Ba₆K₂Pt₃ [P-3m1, No. 164], spin-orbit: if heavy by the bands' velocities (r2SCAN, with PBEsol's spin-orbit correction) -> ħω_p (r2SCAN, incl. any SOC correction) 2.48 eV
Zr2Pd3Hg [P4mm] by the bands' velocities (r2SCAN, with PBEsol's spin-orbit correction) -> ħω_p (r2SCAN, incl. any SOC correction) 3.56 eV
Au₅Mg₄Ta₂W [P4/mmm, No. 123], spin-orbit: if heavy by the bands' velocities (r2SCAN, with PBEsol's spin-orbit correction) -> ħω_p (r2SCAN, incl. any SOC correction) 5.21 eV
Al₆LuSc [Fm-3m, No. 225], spin-orbit: if heavy by the bands' velocities (r2SCAN, with PBEsol's spin-orbit correction) -> ħω_p (r2SCAN, incl. any SOC correction) 5.97 eV
AlCa₃Pt₃ [Cmcm, No. 63] by the bands' velocities (r2SCAN, with PBEsol's spin-orbit correction) -> ħω_p (r2SCAN, incl. any SOC correction) 3.10 eV
AgBaInSn₂ [I4mm, No. 107] by the bands' velocities (r2SCAN, with PBEsol's spin-orbit correction) -> ħω_p (r2SCAN, incl. any SOC correction) 5.12 eV